Simulation summary

Mg3PbZn2S6 (P1, #1) was studied in DFT-PBEsol, where its cell volume V (Z = 1) equals 263.0 Å³.
Within DFT-PBEsol, LaTaNbIr2 (I-4m2, #119) is found to have a cell volume V (10 atoms) of 207.7 Å³.
CdBe4S3Se2 (R3m, #160) was studied in DFT-PBEsol, where its cell volume V (hexagonal axes) equals 513.5 Å³ and its number of formula units Z equals 3.
KLiCuF5 (Amm2, #38) was studied in DFT-r2SCAN, where its cell volume V equals 195.0 Å³ and its number of atoms in the cell equals 16.
Within DFT-r2SCAN, Ba2AgSn (Fm-3m, #225) is found to have a cell volume V (Z = 4) of 583.4 Å³.
Within HSE06+D3(BJ), C10H12N2O8S2 (P-1, #2) is found to have a cell volume V of 352.4 Å³ and a number of formula units Z of 1.
AgInSiSe4 (I-4, #82) was studied in PBE0, where its cell volume V equals 366.3 Å³ and its number of atoms in the cell equals 14.
MgPb4SnS6 (P2/m, #10) was studied in SevenNet-l3i5 (machine-learned potential), where its cell volume V (12 atoms) equals 302.7 Å³.
Within DFT-r2SCAN, Mg8SiTe (P4mm, #99) is found to have a cell volume V of 223.5 Å³ and a number of atoms in the cell of 10.
TaMn2 Laves phase was studied in DFT-r2SCAN, where its cell volume V equals 171.0 Å³ and its number of atoms in the cell equals 12.
CsIr2B2 (Pmna, #53) was studied in r²SCAN+rVV10, where its cell volume V equals 223.5 Å³, its number of formula units Z equals 2 and its volume per atom equals 22.35 Å³.
Within DFT-r2SCAN, CuAlPt2F12 (P-1) is found to have a cell volume V (Z = 1) of 195.8 Å³.
Within MACE-MPA-0 (machine-learned potential), Sc2HfNbGe2 (P-4m2, #115) is found to have a cell volume V (6 atoms) of 118.5 Å³.
Within MS1, MgPtSi (F-43m) is found to have a cell volume V (12 atoms) of 208.0 Å³ and a volume per atom of 17.33 Å³.
RbAu (P42/nmc) was studied in DFT-r2SCAN, where its cell volume V equals 586.6 Å³, its number of formula units Z equals 8 and its volume per atom equals 36.66 Å³.
Within SevenNet-0 (machine-learned potential), Pb2SnSe3 (P-3m1) is found to have a cell volume V (6 atoms) of 175.9 Å³.